DFT results

According to r²SCAN, chalcopyrite GaAs$_{0.5}$P$_{0.5}$ (space group I$\bar{4}$2d, no. 122) has a V$_{zz}$ at the Ga nucleus of -1.00 ×10²¹ V/m², an asymmetry parameter η of the Ga EFG tensor of 0.93, a Ga quadrupolar coupling constant C$_Q$ (absolute value) of 4.13 MHz, a highest nuclear quadrupole resonance frequency of gallium of 2.34 MHz, a V$_{zz}$ at the As nucleus of -0.49 ×10²¹ V/m² and an asymmetry parameter η of the As EFG tensor of 0.00.